cubic PaAs(100)/hexagonal WC(10-10)
functional: r²SCAN+rVV10
work of separation: 3.29 J/m²
shortest distance across: 2.62 Å
contact potential: -2.18 eV

sodium indium oxide NaInO<sub>2</sub> (R-3m)
functional: r2SCAN
static dielectric constant: 9.7

wolframite InTaO4 (P2/c), In on Ta's site, in the growth that favours it most
functional: r²SCAN with HSE06 band edges
remark: further charges may be stable
formation energy with Fermi level in mid gap: 1.52 eV

Sr4AgSn3 (Pmm2)
functional: r2SCAN
mean Bader charge (Sr): 1.34 e
mean Bader charge (Ag): -1.26 e
mean Bader charge (Sn): -1.36 e